Computed values

| Compound | Symmetry | System | Method | Result |
|---|---|---|---|---|
| Cs2MgSiS4 | I-42m | - | PET-OMAD-S (machine-learned potential) | minimum optical phonon frequency ω_min at the Γ point (imaginary modes negative) 36.26 cm^-1 |
| Pr2Pd4P3 | I-4m2 | - | isotropic Eliashberg theory in r2SCAN | superconducting critical temperature T_c from the isotropic Eliashberg equations 0.0 K |
| CuPtO2 | Pmna | - | HSE06 hybrid DFT | calculated VBM–CBM gap 2.48 eV |
| ReB2-type tungsten diboride | - | no spin | r2SCAN meta-GGA | ΔE_f -0.37 eV/atom |